Simulation summary

V3OF5 (space group No. 31)
functional: r2SCAN
remark: the magnetic order is undecided
net moment per formula unit: 8.00 μB

Na3B3O4(OH)4 (space group Cc)
functional: r2SCAN+rVV10
net moment per formula unit: 0.00 μB

VIrCoAl (space group No. 216)
functional: r2SCAN
net moment per formula unit: 2.0 μB

ReP (space group No. 198)
functional: PBE
net moment per formula unit: 0.00 μB

NaPbIO6 (space group No. 149)
functional: HSE06+D3
net moment per formula unit: 0.00 μB

Y2Se3 (yttrium(III) selenide) (space group No. 70)
functional: r2SCAN+rVV10
net moment per formula unit: 0.00 μB

B6Se (space group No. 166)
functional: r2SCAN
net moment per formula unit: 0.00 μB

Zr3Ti2Al3 (space group No. 193)
functional: r2SCAN
net moment per formula unit: 0.00 μB

K2BrCl5 (space group No. 2)
functional: r2SCAN+rVV10
net moment per formula unit: 0.00 μB

TlTiF5 (space group No. 74)
functional: r2SCAN
net moment per formula unit: 0.00 μB

U2Ir3Al (space group R-3m)
functional: r2SCAN
net moment per formula unit: 3.53 μB

PtBe (space group P213)
functional: r2SCAN
net moment per formula unit: 0.00 μB